DFT results

| formula | system | theory | lowest total energy found for defects 3.23 Å apart minus that of the nearest pair in the -1 charge state [eV] | lowest total energy found for defects 3.79 Å apart minus that of the nearest pair in the -1 charge state [eV] | lowest total energy found for defects 4.57 Å apart minus that of the nearest pair in the -1 charge state [eV] |
|---|---|---|---|---|---|
| zincite (ZnO) | complex formed by lithium on the zinc site and sulfur on the oxygen site (LiZn–SO) | DFT (r2SCAN) | 0.02 | 0.00 | -0.02 |